Computed values

V2MoTe6 (C2/m) by vdW-DF-C09 → volume of the conventional unit cell (18 atoms) 438.7 Å³